First-principles data

compound, space group, system, functional, remark, result
Na4KI5, R-3m, -, r2SCAN meta-GGA, -, mean atomic volume 35.7 Å3/atom
Ga3Pt4Sr2P, P-4m2, -, r2SCAN meta-GGA, -, principal component of the electric field gradient at the strontium site -0.80 ×10²¹ V/m²; Sr quadrupolar asymmetry parameter η_Q 0.89; Sr quadrupolar coupling constant C_Q (absolute value) 5.90 MHz; highest NQR transition frequency for Sr 0.918 MHz; principal component of the electric field gradient at the phosphorus site -3.06 ×10²¹ V/m²; P quadrupolar asymmetry parameter η_Q 0.00
Re2MgSr4O12, R-3m, conduction electrons, r2SCAN + spin-orbit coupling, -, maximum power factor divided by relaxation time at 300 K 22 ×10¹⁰ W/(m K² s); maximum power factor divided by relaxation time at 600 K 28 ×10¹⁰ W/(m K² s); maximum power factor divided by relaxation time at 900 K 28 ×10¹⁰ W/(m K² s)
La2Ru2B2C, C2/m, -, r2SCAN meta-GGA, -, principal component of the electric field gradient at the carbon site -2.24 ×10²¹ V/m²; C quadrupolar asymmetry parameter η_Q 0.35
Cu2Mg2Sr3P4, P-3m1, -, r2SCAN meta-GGA, -, ΔE(VB1–VB2) 0.00 eV
La3Re2O10, C2/m, -, r2SCAN meta-GGA, -, hydrostatic pressure coefficient of the energy gap 0.5 meV/GPa; calculated band gap volume deformation potential -0.06 eV; calculated hydrostatic deformation potential of the lowest direct gap (dE/d ln V) 0.36 eV; d ln μ/d ln V of the magnetic moment μ 0.22; bulk modulus (K) 128 GPa
amorphous Si60Zn40 oxide, -, -, r2SCAN+rVV10, a learned potential made the glass, 300 K min. thermal conductivity (Cahill-Pohl) 0.95 W m⁻¹ K⁻¹; Cahill-Pohl minimum thermal conductivity at high temperature 1.1 W m⁻¹ K⁻¹; longitudinal wave velocity 5.07 km s⁻¹; S-wave velocity 2.88 km s⁻¹
Mg5Au4Ge, P4/mmm, "neutral Mg vacancy (site 2 of 3), 40-atom cell, from the pure elements", r2SCAN meta-GGA, -, formation energy 1.66 eV
ZnMgSe2, R3m, "Li_Mg center, in the growth regime where the defect forms most readily", r2SCAN+rVV10 with HSE06 band edges, further charges may be stable, formation energy at the VBM for charge state 0 0.97 eV; formation energy at the VBM for charge state -1 1.61 eV
rhombohedral B4C, R-3m, "N on C's site, site 6c at 0 0 0.11", r2SCAN with HSE06 band edges, -, transition level ε(+1/0) measured from the VBM 1.55 eV; transition level ε(+1/0) measured down from the CBM 0.98 eV
CaLi2GeO4, I-42m, -, r2SCAN meta-GGA, -, stiffness matrix element C11 224 GPa; stiffness matrix element C12 51.7 GPa; stiffness matrix element C13 66.9 GPa; stiffness matrix element C33 92.2 GPa; stiffness matrix element C44 59.1 GPa; stiffness matrix element C66 41.7 GPa
SiS(110) surface, Pnma, -, r2SCAN+D4, -, specific surface energy 0.26 J/m^2